Simulation summary

Crystal  Space group  System  Method  Result
Mn2SiO4  Imma, #74  u: 6.5, double counting: following, kelvin: 600  PBEsol+DMFT at 600 K with U = 6.5 eV  magnetic ions' share of the states at the poorer edge of the gap by DMFT, taken as 0 if there is no gap or a wide band sets it 0.0 %
Sc3Cr2Si3  Cmcm, #63  double counting: fixed, kelvin: 600  PBEsol+DMFT at 600 K with a fixed double counting  magnetic ions' share of the states at the poorer edge of the gap by DMFT, taken as 0 if there is no gap or a wide band sets it 0.0 %
CuCo3Ru4O12  Im-3, #204  double counting: fixed, kelvin: 600  PBEsol+DMFT at 600 K with a fixed double counting  magnetic ions' share of the states at the poorer edge of the gap by DMFT, taken as 0 if there is no gap or a wide band sets it 0.0 %
NiCoSe2  P-4m2, #115  double counting: fixed, kelvin: 600  PBEsol+DMFT at 600 K with a fixed double counting  magnetic ions' share of the states at the poorer edge of the gap by DMFT, taken as 0 if there is no gap or a wide band sets it 0.0 %
MnNi2Zn2  P4/m, #83  double counting: fixed, kelvin: 600  PBEsol+DMFT at 600 K with a fixed double counting  magnetic ions' share of the states at the poorer edge of the gap by DMFT, taken as 0 if there is no gap or a wide band sets it 0.0 %
Na3NiO3  Cmc2_1, #36  double counting: following, kelvin: 600  PBEsol+DMFT at 600 K  magnetic ions' share of the states at the poorer edge of the gap by DMFT, taken as 0 if there is no gap or a wide band sets it 69 %
Pb2CrWO6  I4mm, #107  double counting: following, kelvin: 600  PBEsol+DMFT at 600 K  magnetic ions' share of the states at the poorer edge of the gap by DMFT, taken as 0 if there is no gap or a wide band sets it 0.0 %
TiVAs2  P-3m1  j: 0.35, double counting: fixed, kelvin: 600  PBEsol+DMFT at 600 K with J = 0.35 eV and a fixed double counting  magnetic ions' share of the states at the poorer edge of the gap by DMFT, taken as 0 if there is no gap or a wide band sets it 0.0 %
Ba2Ti2O5  P4/mmm, #123  double counting: fixed, kelvin: 600  PBEsol+DMFT at 600 K with a fixed double counting  magnetic ions' share of the states at the poorer edge of the gap by DMFT, taken as 0 if there is no gap or a wide band sets it 0.0 %
zinc-blende CoO  -  double counting: following, kelvin: 600  PBEsol+DMFT at 600 K  magnetic ions' share of the states at the poorer edge of the gap by DMFT, taken as 0 if there is no gap or a wide band sets it 0.0 %; mean lasting moment of the Co atoms by DMFT 2.8 μB
KMn4AsSe3  Amm2  double counting: following, kelvin: 600  PBEsol+DMFT at 600 K  magnetic ions' share of the states at the poorer edge of the gap by DMFT, taken as 0 if there is no gap or a wide band sets it 37 %
VSI  P2_1/m, #11  double counting: following, kelvin: 600  PBEsol+DMFT at 600 K  magnetic ions' share of the states at the poorer edge of the gap by DMFT, taken as 0 if there is no gap or a wide band sets it 0.0 %